compound, symmetry, theory, result
BaGa2I6, R3, HSE06+D3, "volume of the unit cell (hexagonal axes, 27 atoms) 1113 Å³"
Ru2NiGe2, I4mm, DFT-PBEsol, cell volume V (Z = 2) 129.4 Å³
MoTi5N6, "P3_112, no. 151", DFT-r2SCAN, cell volume V 343.8 Å³; number of formula units Z 3; volume per atom 9.550 Å³
ZnCd2MgSSe3, "Pm, no. 6", r²SCAN+SOC, unit cell volume 205.5 Å³; number of formula units Z 1
Ag6Au2Ti, "C2/m, no. 12", DFT-HSE06, unit cell volume 312.7 Å³; number of formula units Z 2
ZrSnN2Cl2, Pmm2, DFT (LDA), unit-cell volume (Z = 1) 110.9 Å³
B2 RuNb, "Pm-3m, no. 221", DFT-PBEsol, cell volume 30.96 Å³; number of formula units Z 1; volume per atom 15.48 Å³
PbGeS2, "P2_1/m, no. 11", rev-vdW-DF2, volume of the unit cell (8 atoms) 189.9 Å³; volume per atom 23.74 Å³
wurtzite ZnTe, P63mc, MACE-MPA-0 (machine-learned potential), cell volume (4 atoms) 119.7 Å³; volume per atom 29.92 Å³
Fe14Mn2CaO24, "C2/m, no. 12", r²SCAN+U, volume of the conventional unit cell (82 atoms) 929.1 Å³
VKCl6, "F-43m, no. 216", DFT-PBEsol, unit-cell volume 877.6 Å³; number of atoms in the cell 32; volume per atom 27.43 Å³
RbH2Cl, "Pmmn, no. 59", r²SCAN+rVV10, unit cell volume (Z = 2) 172.2 Å³; volume per atom 21.52 Å³
Au2TiHf, "C2/m, no. 12", PET-OMat-S (machine-learned potential), unit cell volume 293.6 Å³; number of formula units Z 4
SmCsGeSe4, "P2_12_12_1, no. 19", PBE0, unit cell volume 911.1 Å³; number of formula units Z 4
Cu3O4, "Ibam, no. 72", DFT-r2SCAN, unit cell volume (28 atoms) 299.6 Å³
ordered Sn0.5Ge0.5, "F-43m, no. 216", GFN1-xTB (tight binding), cell volume V (8 atoms) 226.3 Å³